{"compound": "Ag2GeS3", "space_group": "Cc", "system": "Ge vacancy, in the growth that favours it most", "method": "r²SCAN with HSE06 band edges", "formation energy in the 0 charge state with the Fermi level at the valence band maximum [eV]": 1.20, "formation energy in the -2 charge state with the Fermi level at the valence band maximum [eV]": 3.41, "formation energy in the -3 charge state with the Fermi level at the valence band maximum [eV]": 5.86}
{"compound": "stibioclaudetite (SbAsO3)", "system": "antimony interstitial, in the growth that favours it most", "method": "r²SCAN+rVV10 with HSE06 band edges", "formation energy in the -3 charge state with the Fermi level at the valence band maximum [eV]": 14.97}
{"compound": "CaCuP", "space_group": "P6_3/mmc", "system": "silicon replacing phosphorus, in the growth that favours it most", "method": "r²SCAN with HSE06 band edges", "remark": "further charges may be stable", "formation energy in the -1 charge state with the Fermi level at the valence band maximum [eV]": 0.12}
{"compound": "clinopyroxene MgGeO3", "space_group": "C2/c", "system": "missing magnesium atom, site 4e at 0 0.73 0.25, in the growth that favours it most", "method": "r²SCAN with HSE06 band edges", "remark": "further charges may be stable", "formation energy in the +2 charge state with the Fermi level at the valence band maximum [eV]": 5.20, "formation energy in the +1 charge state with the Fermi level at the valence band maximum [eV]": 5.65, "formation energy in the 0 charge state with the Fermi level at the valence band maximum [eV]": 5.03, "formation energy in the -1 charge state with the Fermi level at the valence band maximum [eV]": 5.69, "formation energy in the -2 charge state with the Fermi level at the valence band maximum [eV]": 7.89}
{"compound": "Sc2In4O9", "space_group": "P-3c1", "system": "In vacancy, site 4d at 1/3 2/3 0.02, in the growth that favours it most", "method": "r²SCAN with HSE06 band edges", "remark": "further charges may be stable", "formation energy in the -3 charge state with the Fermi level at the valence band maximum [eV]": 10.60}
{"compound": "BeZnGe2As4", "space_group": "I-42m", "system": "missing beryllium atom, in the growth that favours it most", "method": "r²SCAN with HSE06 band edges", "remark": "further charges may be stable", "formation energy in the 0 charge state with the Fermi level at the valence band maximum [eV]": 1.80, "formation energy in the -1 charge state with the Fermi level at the valence band maximum [eV]": 1.96}
{"compound": "CsSmSiS4", "space_group": "P2_12_12_1", "system": "missing silicon atom, in the growth that favours it most", "method": "r²SCAN+rVV10 with HSE06 band edges", "formation energy in the -4 charge state with the Fermi level at the valence band maximum [eV]": 12.62}
{"compound": "monoclinic ZrO2", "system": "sulfur replacing oxygen, site 4e at 0.43 0.17 0.66, in the growth that favours it most", "method": "r²SCAN with HSE06 band edges", "remark": "further charges may be stable", "formation energy in the +4 charge state with the Fermi level at the valence band maximum [eV]": -4.95, "formation energy in the +3 charge state with the Fermi level at the valence band maximum [eV]": -3.13, "formation energy in the +2 charge state with the Fermi level at the valence band maximum [eV]": -1.98, "formation energy in the +1 charge state with the Fermi level at the valence band maximum [eV]": 0.46, "formation energy in the 0 charge state with the Fermi level at the valence band maximum [eV]": 2.10, "formation energy in the -1 charge state with the Fermi level at the valence band maximum [eV]": 7.43}